Simulation summary

| formula | functional | remark | result |
|---|---|---|---|
| Cd(0001) bonded to Sn-terminated SrSnO3(010) | r²SCAN+rVV10 | this method failed a lab check: a work of adhesion's change between two substrates | ideal work of separation (W_sep) 1.07 J/m2; work of adhesion (limited to the metal's work of cohesion) 0.92 J/m2; contact angle 0 deg |
| R-3c LaAlO3(11-20) on Fm-3m BaF2(110) | r²SCAN+rVV10 | - | separation work 0.907 J/m2; smallest cross-interface atomic separation 1.90 angstrom; interface dipole potential step ΔV 2.75 eV |
| hexagonal ZnO(10-10) deposited on wurtzite-stannite Cu2HgSiSe4(110) | r²SCAN+rVV10 | - | separation work 0.522 J/m2; smallest cross-interface atomic separation 2.02 angstrom; interface dipole potential step ΔV 0.248 eV |
| t-HfO2(001) deposited on tetragonal RuIn3(001) | r²SCAN+rVV10 | - | separation work 0.51 J/m2; smallest cross-interface atomic separation 2.31 angstrom; interface dipole potential step ΔV 0.05 eV |
| hexagonal Ti(10-10) deposited on rhombohedral CuGaO2(01-12) | r²SCAN+rVV10 | this method failed a lab check: work of separation | separation work 3.67 J/m2 |
| hexagonal Hf(10-10) deposited on tetragonal CsAgO(100) | r²SCAN+rVV10 | this method failed a lab check: work of separation | separation work 2.16 J/m2 |
| hexagonal YSi2(11-20) deposited on tetragonal AgInS2(101) | r²SCAN+rVV10 | this method failed a lab check: work of separation | separation work 0.91 J/m2 |
| cubic PbTe(100) deposited on orthorhombic Ba2ZnBi2(010) | r²SCAN+rVV10 | - | separation work 0.61 J/m2; smallest cross-interface atomic separation 3.29 angstrom |